Calculations on an O–Ge defect pair (O$_{i}$–Ge$_{Si}$) in diamond cubic Si (Fd-3m, #227) with HSE06 yield a M$_{tot}$ (q = 0) of 0 μ_B.
Calculations on Al on La's site next to a vacancy of La in hexagonal La2O3 (P-3m1) with HSE06 (remark: the host may rearrange around Al_La–v_La(-1); Al_La–v_La can rearrange into a lower defect) yield a M$_{tot}$ (q = -1) of 0 μ_B.
Calculations on Ga-site Zr (ZrGa) in hexagonal GaN with HSE06 yield a M$_{tot}$ (q = +1) of 0 μ_B.
With HSE06, we obtain for a K–Al defect pair (K$_{i}$–Al$_{Si}$) in alpha-quartz SiO$_2$ (remark: the host may rearrange around Al_Si–K_i(-2); some electrons of Al_Si–K_i(-2) may be the host's own) a M$_{tot}$ (q = -2) of 0 μ_B.